Formula & Space group & Method & Unit cell volume (hexagonal axes, 24 atoms) [Å³] \\
\hline
R8 Sn & R-3, No. 148 & DFT (PBEsol) & 724.7 \\